First-principles data

* NbRe3S4Te4 [R3m]: DFT-LDA volume of the conventional unit cell (hexagonal axes, 36 atoms) 759.7 Å³
* NbSe2 [Pa-3]: GFN1-xTB (tight binding) unit cell volume 232.8 Å³, number of atoms in the cell 12